optPBE-vdW predicts that orthorhombic Cs₂KMoBr₃Cl₃ (Fmm2) has a volume of the unit cell of 1391 Å³, a number of formula units Z of 4 and a volume per atom of 34.78 Å³.

SevenNet-l3i5 (machine-learned potential) gives orthorhombic titanium orthosilicate (TiSiO₄) (Cmmm) a volume of the conventional unit cell (12 atoms) of 112.0 Å³.

r²SCAN predicts that rhombohedral RuCoNi₂Si₈ (R3̄m) has a conventional cell volume (hexagonal axes, Z = 3) of 477.2 Å³.

r²SCAN+rVV10 gives rhombohedral NaPtGa₂ (R3̄m) a volume of the unit cell (hexagonal axes, Z = 12) of 896.2 Å³.

SCAN gives cubic aluminium nitride (F4̄3m) a unit cell volume (8 atoms) of 83.10 Å³ and a volume per atom of 10.39 Å³.

r²SCAN predicts that monoclinic AgCuAl₂S₄ (Pc) has a unit cell volume of 316.5 Å³ and a number of formula units Z of 2.

r²SCAN+rVV10 predicts that monoclinic CoSb₂Te₅ (C2/m) has a cell volume (Z = 8) of 1873 Å³.

CHGNet 0.3.0 (machine-learned potential) predicts that Ca3Hf3Cd2C2 (P-4m2) has a cell volume V (10 atoms) of 212.4 Å³ and a volume per atom of 21.24 Å³.

r²SCAN gives Nb4C3S (P63/mmc) a volume of the unit cell of 198.6 Å³, a number of formula units Z of 2 and a volume per atom of 12.41 Å³.

r²SCAN+rVV10 gives monoclinic Pt₃NiGe₄ (Pm) a unit cell volume of 124.0 Å³, a number of formula units Z of 1 and a volume per atom of 15.50 Å³.

r²SCAN gives trigonal trimagnesium diantimonide (Mg₃Sb₂) (P3̄m1) a cell volume V of 130.9 Å³ and a number of atoms in the cell of 5.

r²SCAN+rVV10 gives α-strontium disilicide a unit cell volume of 277.6 Å³ and a number of atoms in the cell of 12.

GGA-PBEsol predicts that AlB2-type ZrB2 (P6/mmm) has a conventional cell volume of 30.23 Å³ and a number of formula units Z of 1.

OFR2 gives chalcopyrite CuGaS2 (I-42d) a unit cell volume (Z = 4) of 294.2 Å³.

r²SCAN gives orthorhombic Hg₃Ag (Cmmm) a volume of the unit cell (Z = 2) of 178.7 Å³ and a volume per atom of 22.33 Å³.

LAK gives cubic Sr₄SiP₄ (P4̄3n) a unit cell volume (72 atoms) of 1957 Å³.

r²SCAN gives Ni4SeTe3 (R3m) a unit-cell volume (hexagonal axes, 24 atoms) of 515.6 Å³.

SCAN gives cubic Sr₂ZrAlO₆ (Fm3̄m) a unit cell volume of 496.7 Å³, a number of formula units Z of 4 and a volume per atom of 12.42 Å³.

optB88-vdW predicts that tetragonal AgPt₅ (P4/mmm) has a conventional cell volume (Z = 1) of 96.08 Å³.

GGA-PBEsol predicts that hexagonal Sc₂AuSi₃ (P6̄m2) has a cell volume V of 99.95 Å³ and a number of formula units Z of 1.

r²SCAN predicts that tetragonal Mg₆PdCu₂ (I4/mmm) has a unit cell volume of 317.0 Å³ and a number of formula units Z of 2.

r²SCAN+D3 gives tetragonal PtHg₂ (P4/mmm) a unit cell volume of 65.88 Å³ and a number of formula units Z of 1.

GGA-PBE predicts that cubic HfSc₃N₄ (Pm3̄m) has a conventional cell volume (8 atoms) of 91.88 Å³ and a volume per atom of 11.48 Å³.

vdW-DF3-opt1 predicts that Ag3NbS2TeSe (Cm) has a cell volume (Z = 2) of 442.6 Å³.